Crystal, Symmetry, Theory, Result
hexagonal BeBiNa, P63/mmc, BEEF-vdW, lowest zone-centre optic mode frequency (negative when imaginary) 31.00 cm-1
Mn2WO5, C2/c, r²SCAN+U, mean atomic volume 12 A^3/atom